Y2HfGe2 [P4/mbm] by r²SCAN -> total spin magnetic moment with spin-orbit coupling 0.21 μB per formula unit
Ti13Ir8Al9 [R3m] by r²SCAN -> total spin magnetic moment with spin-orbit coupling 0.94 μB per formula unit